Simulation summary

## RuFe2ZnC (P4/mmm), under 10 GPa
PBEsol+DMFT results
long-time d-shell moment in the paramagnet (maximum over sites): 1.243 Bohr magnetons
highest instantaneous on-site magnetic moment of the d electrons: 2.010 Bohr magnetons
QP mass enhancement: 3.284

## Ni2Ge (P63/mmc), gallium-for-germanium substitution (Ga(Ge)), sublattice concentration 1/12
PBEsol+DMFT results
long-time d-shell moment in the paramagnet (maximum over sites): 0.087 Bohr magnetons
highest instantaneous on-site magnetic moment of the d electrons: 0.999 Bohr magnetons